Computed values

When Ca4N2S (Cmcm, No. 63) is calculated with r²SCAN+rVV10, the density is 2.80 g/cm³, the energy above competing phases is 12 meV/atom and the cohesive energy is 4.49 eV/atom. We ran HSE06+SOC on hole carriers in Hg2ZnSe3 (Cc, No. 9) and found that its Seebeck coefficient at 900 K (doping 1e+18 per cm³) is -83 μV/K, its Seebeck coefficient at 900 K (doping 1e+19 per cm³) is 406 μV/K, its Seebeck coefficient at 900 K (doping 1e+20 per cm³) is 262 μV/K and its Seebeck coefficient at 900 K (doping 1e+21 per cm³) is 112 μV/K. When Y3Bi2As (I4/mmm, No. 139) is calculated with r²SCAN+rVV10, the colour CIELAB (L*) is 69, the colour CIELAB (a*) is 0.00, the colour CIELAB (b*) is 1 and the colour CIELAB (C*) is 1. When Zr3RhZn2 (P4/mmm, No. 123) is calculated with DFT-r2SCAN, the volume is 18 Å³ per atom. We ran DFT-HSE06 on MnV2ZrO6 (R3, No. 146) and found that its theoretical gap between filled and empty levels is 2.184 eV and its largest spin moment on one atom is 4.348 μB. When NiAlAs (F-43m, No. 216) is calculated with DFT-r2SCAN, the lowest optical phonon at the zone centre (negative if imaginary) is 201.8 cm⁻¹. We ran DFT-r2SCAN on Hf3VZn8 (R3m) and found that its site moments (V) is 2.49 μB. We ran DFT-HSE06 on SrY2F8 (C2/m, No. 12) and found that its theoretical least direct gap is 9.86 eV. We ran DFT-r2SCAN on Pb3ZrTi2O9 (Pmm2, No. 25) and found that its largest shear thickness coupling k2 is 53.9 %, its largest clamped film e31f is 5.31 C/m² and its largest harvesting figure is 38.5 GPa. We ran r²SCAN+rVV10 on Ba4BiS2 (Cmcm) and found that its shear modulus is 17.2 GPa, its Young's modulus is 43.8 GPa, its Poisson ratio is 0.28, its density is 5.02 g/cm³, its hydrostatic bulk modulus is 32.4 GPa and its universal anisotropy index is 0.65. When K3GdAt6 (C2, No. 5) is calculated with r²SCAN+rVV10, the site moments (Gd) is 7.03 μB. When BaSrSmAgO5 (Pmc21) is calculated with DFT-r2SCAN (remark: 4f moments left out), the net magnetic moment is 0.0 μB per atom. We ran DFT-PBEsol on BaAg2HfSe4 (I222, No. 23) (remark: doubtful) and found that its mean electronic relative permittivity is 8.334 and its long-wavelength refractive index (mean over directions) is 2.887. We ran r²SCAN+rVV10 on ScPt(110) on a CaO(100) substrate and found that its shortest distance across is 2.19 Å and its interface dipole is 2.45 eV. When an Al vacancy defect in AlN is calculated with r²SCAN with HSE06 band edges, the zero phonon line (electron capture at charge -2) is 2.41 eV, the mean phonon energy (electron capture at charge -2) is 79 meV and the emission peak if radiative (electron capture at charge -2) is 1.75 eV. We ran r²SCAN+U on orthorhombic SmCrO3 and found that its density is 7.34 g/cm³ and its energy above competing phases is -101 meV/atom. Experimentally, it has a density of 7.352 g/cm³ (perovskite, from unit-cell volume). When Eu(H2PO4)2·H2O (P-1, No. 2) is calculated with r²SCAN+rVV10 shifted to the HSE06 gap, the refractive index at long wavelengths is 1.53, the electronic permittivity is 2.33, the refractive index at 589 nm is 1.54, the birefringence at long wavelengths is 0.035, the birefringence at 589 nm is 0.035 and the onset of direct absorption at 1 per μm is 4.78 eV. When ordered CaSi0.5Ge0.5O3 (Fm-3m, No. 225) is calculated with DFT-PBEsol (remark: doubtful: the cell and its end members may not have kept one structure), the energy of mixing from CaSiO3 and CaGeO3 in the Pm-3m structure is 1.785 meV/atom. When CaYAu2 (Amm2) is calculated with DFT-r2SCAN, the interband ε2 (0.5 eV) is 71, the interband ε2 (0.75 eV) is 62, the interband ε2 (1 eV) is 40, the interband ε2 (1.25 eV) is 26, the interband ε2 (1.5 eV) is 16 and the interband ε2 (2 eV) is 9.4. When Mg3PdZn2 (Cmmm, No. 65) is calculated with DFT-r2SCAN, the reflectance (450 nm) is 80 %, the reflectance (550 nm) is 82 %, the reflectance (633 nm) is 82 % and the reflectance (650 nm) is 82 %. When Al2Se3 (P3m1) is calculated with r²SCAN+rVV10 shifted to the HSE06 gap, the theoretical onset above band gap is 0.88 eV, the onset of direct absorption at 10 per μm is 3.85 eV, the direct absorption at 589 nm is 0.00 per μm and the efficiency of an ideal solar cell 0.5 μm thick by direct absorption is 4.1 %. When Ti2Ni (I4/mmm) (+1.2% biaxial strain in the (001) plane) is calculated with DFT-HSE06, the lowest optical phonon at the zone centre (negative if imaginary) is 166.5 cm⁻¹. We ran r²SCAN+SOC on Au3Pd (I4/mmm, No. 139) (using the Au3Cu cell parameters) and found that its density of states within about 0.2 eV of the Fermi level is 0.299 states/eV per atom. When NbAs(001) on a UO3(110) substrate is calculated with r²SCAN+rVV10, the shortest distance across is 1.87 Å.